Compound, Symmetry, Case, Functional, Remark, Result
SrIrAl₉, P6₃/mmc, -, DFT-r2SCAN, -, unscreened plasma energy of the conduction electrons 3.94 eV; lowest bare plasma energy over all polarisations 3.87 eV; energy of the lowest-lying plasmon 15.20 eV; localised surface plasmon Q factor (−ε_1/ε_2) for 633 nm light 0.08; solar absorptance α_s (opaque) 36 %; T_lum (film thickness 10 nm) 15 %
SrAg3Se3, R-3, -, r2SCAN+rVV10, -, worst-axis resistivity scaling figure of merit ρ_0 × λ 33.6 ×10⁻¹⁶ Ω m²
beta-selenium dioxide, -, "Cu(Se) (site 1 of 2), 1 in 16", r2SCAN+D3(BJ), doubtful: the cell's symmetry or starting geometry may have kept it from a lower structure, ΔE_sub 3.1 eV
silicon(010), P2₁/m, "3.8 Å film, hydrogen-capped", DFT-PBEsol, -, surface energy referenced to the bulk and molecular H₂ 0.129 J m-2
CaEuCl₄, Cmmm, -, r2SCAN+rVV10, -, energy above hull (E_hull) 58 meV/atom; atomization energy per atom 4.41 eV atom⁻¹; density 3.08 g/cm³
Ti₂MnCo, P4/mmm, -, DFT-r2SCAN, -, ⟨V_Bader⟩(Ti) 9.8 Å^3; ⟨V_Bader⟩(Mn) 15.9 Å^3; ⟨V_Bader⟩(Co) 16.6 Å^3
Zr2PbC, P63/mmc, -, DFT-r2SCAN, -, worst-axis resistivity scaling figure of merit ρ_0 × λ 40.1 ×10⁻¹⁶ Ω m²
α-lead orthovanadate, -, -, DFT-r2SCAN, -, percentage lattice strain Δa/a at 1% volume dilatation 0.22; percentage b-axis strain at 1% volumetric strain 0.51; relative change in cell parameter c (%) for a relative volume change of 1% 0.17
TiCoIrIn, F4̄3m, -, DFT-r2SCAN, -, second-order elastic constant C11 250 GPa; second-order elastic constant C12 156 GPa; second-order elastic constant C44 99.1 GPa
CaLaGa₃OS₆, P2₁, -, DFT-HSE06, -, ε_inf 4.86; refr. index 2.20; refractive index anisotropy (Δn) 0.074; sub-bandgap reflectance 0.141; α_e 35.4 Å³ per formula unit
TiAg, R3̄m, -, EAM (force field), -, K_0 109 GPa
ReNi₂(101), Immm, slab: large, DFT-r2SCAN, -, r²SCAN adsorption energy of H₂O -0.82 eV; r²SCAN adsorption energy of NH₃ -1.33 eV; E_ads(H₂O) − E_ads(NH₃) (r2SCAN) 0.51 eV
Sc5Pt6Sn, Immm, -, DFT-r2SCAN, -, second-order elastic constant C44 47.0 GPa; second-order elastic constant C55 21.7 GPa; second-order elastic constant C66 37.5 GPa
ZrV2Mo, Immm, -, DFT-r2SCAN, -, position of the reflectivity dip 540 nm; reflectivity at the dip wavelength 53 %
quadruple perovskite CaMn₃V₄O₁₂, -, -, DFT-r2SCAN, -, largest site-resolved magnetic moment 3.54 μ_B; volume magnetization μ_0M 1.10 T; spin polarization ratio at the Fermi energy (absolute value) 100 %; FM stabilisation energy against the most favourable competing order 15 meV per magnetic atom
Ca2MgWO6, P21/c, "O vacancy, site 4e at 0.26 0.72 0.45", r2SCAN with HSE06 band edges, further charges may be stable, unpaired electron number in the q = +2 state 0.00; unpaired electron number in the q = +1 state 1; unpaired electron number in the q = 0 state 0.00